formula  space group  method  remark  result
Ba2Sb3  Fmmm  PBE  -  total magnetic moment 0.00 μB/formula unit
Ga4SiTe4  I-4  r2SCAN  -  net magnetisation 0.00 μB per formula unit
Ca3Ga(BO3)3  #148  r2SCAN  -  magnetic moment 0.00 μB/formula unit
neodymium aluminate (NdAlO3)  #140  r2SCAN  4f moments left out  total spin moment per formula unit 0.00 μB
ZrMn6GaSi5  P-6m2  HSE06  other calculations of this phase find no net moment  net magnetisation 21.94 μB per formula unit
Pd2Se3  #59  r²SCAN+rVV10  -  total magnetic moment 0.00 μB per formula unit
rock-salt yttrium phosphide  #225  r2SCAN  -  total spin moment 0.00 μB per formula unit
RbNaNiF4  #107  vdW-DF-cx  another spin order may be lower  M_tot per f.u. 2.00 μ_B
Cu3Tl2Ga10  I4/mmm  PBEsol  -  net magnetic moment 0.00 μB/formula unit
TlDyP2Se6  #4  r²SCAN+rVV10  4f moments left out  total magnetic moment per formula unit 0.00 μB
Na2Au  Fm-3m  r2SCAN  -  total spin moment 0.00 μB per formula unit
Sc2PtGe  #11  r2SCAN  -  magnetic moment 0.00 μB/formula unit